Simulation summary

rVV10 predicts that P4S9 (P21/c) has a cell volume (Z = 4) of 1291 Å³ and a volume per atom of 24.82 Å³.